crystal & symmetry & case & theory & static dielectric constant & measured \\
\hline
orthorhombic VMg$_2$BiO$_6$ & Pnma & - & r2SCAN & 12.1 & - \\
tetragonal Al$_2$AgLiSe$_4$ & I$\bar{4}$2m & +1.8% shear strain between [110] and [001] & r2SCAN & 7.6 & - \\
ZnO & - & - & RPBE & 11.3 & static permittivity 8.84 \\
tetragonal ZrO$_2$ & P4$_2$/nmc & - & r2SCAN & 55.9 & static permittivity 26 (tetragonal, ceramic, 298 K, at 100 kHz) \\
orthorhombic Ti$_3$Al$_2$MgO$_{10}$ & Amm2 & - & r2SCAN & 19.2 & - \\
monoclinic ZnSrB$_2$O$_5$ & C2 & - & r2SCAN & 7.8 & - \\
monoclinic InK$_2$P$_2$S$_7$ & C2/m & - & r2SCAN and r2SCAN+rVV10 & 7.9 & - \\
trigonal ZrCs$_2$F$_6$ & P$\bar{3}$m1 & - & r2SCAN & 7.5 & - \\
BaAu2SiSe3S & P1 & - & r2SCAN and r2SCAN+rVV10 & 12.4 & - \\
triclinic BaBS$_3$ & P1 & - & r2SCAN and r2SCAN+rVV10 & 8.8 & - \\
orthorhombic K$_2$S$_3$ & Cmc2$_1$ & - & r2SCAN and r2SCAN+rVV10 & 6.6 & - \\
tetragonal Mo$_2$LaSrO$_8$ & I$\bar{4}$ & - & r2SCAN+U and HSE06 & 13.3 & - \\
orthorhombic YOF & Pnma & - & r2SCAN & 11.4 & - \\
LiBiTi2O6 & P4mm & - & r2SCAN+D3(BJ)-ATM & 36.8 & - \\
KPt2S3 & R-3m & - & r2SCAN & 10.6 & - \\
orthorhombic AlNiF$_5$ & Immm & - & r2SCAN+U and HSE06 & 6.4 & - \\
orthorhombic Sc$_2$BaS$_4$ & Pnma & - & r2SCAN & 16.8 & - \\
rhombohedral P$_2$TeSe$_6$ & R3 & - & r2SCAN and r2SCAN+rVV10 & 22.2 & - \\
rhombohedral CrAlF$_6$ & R$\bar{3}$ & - & r2SCAN+U and HSE06 & 5.0 & - \\
KNa2ZnH5 & Immm & - & r2SCAN+D3(BJ)-ATM & 12.6 & - \\
Li2RbPS4 & I-42m & - & PBEsol & 7.5 & - \\
tetragonal AgK$_2$CsO$_2$ & I4/mmm & - & PBEsol & 12.9 & - \\
monoclinic CoP$_2$O$_6$ & C2/c & - & r2SCAN+U and HSE06 & 5.8 & - \\
monoclinic Sr$_2$SiCN$_4$ & C2/m & - & PBEsol & 9.0 & - \\
orthorhombic ZnMg$_2$Se$_2$S & Cmc2$_1$ & - & r2SCAN & 7.4 & - \\
tetragonal CuKCl$_2$ & I$\bar{4}$2d & -0.75% biaxial strain in the (001) plane & PBEsol & 9.0 & - \\
SrCaZnAs2 & Cmc21 & - & r2SCAN and r2SCAN+rVV10 & 16.0 & - \\
Ag2Zn(CO3)2 & R-3 & - & r2SCAN & 11.0 & - \\
monoclinic V$_2$BaO$_6$ & P2$_1$/c & - & r2SCAN & 37.0 & V2BaO6 (phase not stated): static permittivity 11.2 (ceramic, sintered at 550 C for 1 h) \\
rhombohedral Fe$_4$NiZnO$_8$ & R3m & - & r2SCAN+U and HSE06 & 14.0 & Ni0.5Zn0.5Fe2O4 (alloy, Fd-3m): static permittivity 10.6 (ceramic, microwave frequency) \\
trigonal Cs$_3$As$_2$Cl$_9$ & P$\bar{3}$m1 & - & r2SCAN and r2SCAN+rVV10 & 12.8 & - \\
Rh2O3(II)-type In$_2$O$_3$ & - & +1.5% uniaxial strain along [010], other dimensions held & r2SCAN+D4 & 13.8 & - \\